Calculated properties

- Ca2Pd2Si [C2/c, No. 15]: r2SCAN meta-GGA R(450 nm) 52 %, R(550 nm) 60 %, R(633 nm) 61 %, R(650 nm) 61 %